Formula  Symmetry  Method  Remark  Result
trigonal PdNi2  P-3m1  PET-OMat-S (machine-learned potential)  -  unit-cell volume 37.48 Å³; number of atoms in the cell 3
LaRuCo2  C2/m  HSE12  doubtful  unit cell volume 158.1 Å³; number of atoms in the cell 8; volume per atom 19.76 Å³
Ti4Nb5O9  Pmmm  DFT (r2SCAN)  -  volume of the unit cell (18 atoms) 214.2 Å³
cubic ScHfMo4  F-43m  DFT (r2SCAN)  -  unit-cell volume (24 atoms) 431.5 Å³; volume per atom 17.98 Å³
NiAuZn  P4mm  DFT (r2SCAN)  -  unit cell volume 81.90 Å³; number of formula units Z 2
Na3FeRh2O6  C2/m  r2SCAN+U  -  cell volume V 256.3 Å³; number of formula units Z 2
hexagonal YAgAs  P63/mmc  r2SCAN+rVV10  -  cell volume (6 atoms) 124.8 Å³
monoclinic Cs2TaF2Br4  C2/m  r2SCAN+rVV10+SOC  -  volume of the conventional unit cell (Z = 2) 564.9 Å³; volume per atom 31.38 Å³